intermetallic SrAg3 (R-3m, rhombohedral) by PET-OMat-S (machine-learned potential) (remark: without LO-TO splitting) -> top optical phonon 145 cm⁻¹
francium palladium arsenide (Fr2PdAs) (Amm2, orthorhombic) by PBEsol -> density of states within about 0.4 eV of the Fermi level 0.587 states/eV per atom